triclinic Ba₃Ni₆V₂O₈(AsO₄)₄ (P1); DFT (r2SCAN); cell volume (39 atoms): 498.4 Å³
orthorhombic MgZn₃S₄ (Amm2); DFT-PBE; unit cell volume: 334.9 Å³; number of formula units Z: 2
monoclinic Cs₂MgHg₂Te₄ (C2/c); r2SCAN+rVV10; unit cell volume: 1361 Å³; number of atoms in the cell: 36
TiReP (Ima2); DFT (r2SCAN); volume of the unit cell (36 atoms): 499.7 Å³
hexagonal In₂Ta₃Se₆ (P6̄m2); r2SCAN+rVV10; cell volume V: 247.8 Å³; number of atoms in the cell: 11
orthorhombic Pd₄Cu₅ (Immm); HSEsol; unit cell volume (Z = 2): 232.3 Å³; volume per atom: 12.91 Å³
Nb3SnC (Cmcm); DFT-PBEsol; unit cell volume: 318.7 Å³; number of formula units Z: 4; volume per atom: 15.94 Å³
rhombohedral KLiNb₂O₆ (R3); BLYP; unit cell volume (hexagonal axes, 30 atoms): 402.4 Å³; volume per atom: 13.41 Å³
LaPbO (P4/nmm); hybrid DFT (HSE06); unit cell volume (6 atoms): 145.0 Å³
Al3BN2Sb2 (P3m1); hybrid DFT (HSE06); unit cell volume: 130.6 Å³; number of atoms in the cell: 8
Sn3N4 (P31c); DFT-PBEsol; unit-cell volume: 472.8 Å³; number of atoms in the cell: 28
tetragonal CuHg₂BS₄ (I4̄); r2SCAN+rVV10; unit cell volume (Z = 2): 303.2 Å³; volume per atom: 18.95 Å³
triclinic Mn₂Hg₁₅O₃ (P1); DFT (r2SCAN); cell volume (Z = 1): 444.0 Å³
orthorhombic PaVN₃ (Pnma); DFT (r2SCAN); cell volume: 223.6 Å³; number of formula units Z: 4; volume per atom: 11.18 Å³
orthorhombic AlGa₃As₂N₂ (Fmm2); PET-OMat-S (machine-learned potential); cell volume (32 atoms): 539.6 Å³; volume per atom: 16.86 Å³
Cs3OsO6 (P63/mmc); DFT (r2SCAN); unit cell volume (20 atoms): 471.0 Å³